First-principles data

Q: What does DFT-r2SCAN give for FeH3 (iron trihydride) (Pm-3m, cubic)?
A: The elastic Debye temperature θ_D is 1033 K.